Calculated properties

optB88-vdW predicts that VGeAs in I4mm (remark: without LO-TO splitting) has a highest phonon wavenumber at q = 0 (without LO–TO splitting) of 226 cm⁻¹.
r2SCAN meta-GGA gives AgBiPtS3 in P212121, orthorhombic a C11 of 40.8 GPa, a C12 of 30.9 GPa, a C13 of 41.7 GPa, a C22 of 86.0 GPa, a C23 of 38.7 GPa and a C33 of 78.2 GPa.
the study of a defect (r2SCAN, against HSE06's band edges) predicts that a vanadium-on-Ge substitution in Sc2GeO5 in C2/c, monoclinic has a defect formation energy at mid-gap under the most favorable growth conditions of -0.08 eV.
r2SCAN meta-GGA predicts that La4Rh2Pd in I-42d, tetragonal has a calculated E_gap of 0.00 eV.